DFT results

crystal & symmetry & method & result \\
\hline
VTi2WO8 & Cmm2, No. 35 & GGA-PBEsol & unit cell volume 251.6 Å³; number of atoms in the cell 24 \\
ZnZr2Ge & P4/mmm, No. 123 & r2SCAN meta-GGA & unit cell volume 74.15 Å³; number of atoms in the cell 4; volume per atom 18.54 Å³ \\
Cu2Ba3K2Sb2S10 & C2/m, No. 12 & r2SCAN+rVV10 & unit cell volume 951.1 Å³; number of formula units Z 2 \\
AgCd2BS4 & Pmn21 & r2SCAN meta-GGA & unit cell volume (16 atoms) 330.1 Å³ \\
bcc Fe & - & GGA-PBEsol & unit cell volume (2 atoms) 21.59 Å³ \\
ZrBa2Te4 & I4/mmm, No. 139 & GGA-PBE & unit cell volume (Z = 2) 552.9 Å³ \\
epsilon-Cu3Sn & Pmmn & WC & unit cell volume (8 atoms) 112.3 Å³ \\
gray tin (Sn) & - & GFN1-xTB (tight binding) & unit cell volume 275.4 Å³; number of atoms in the cell 8 \\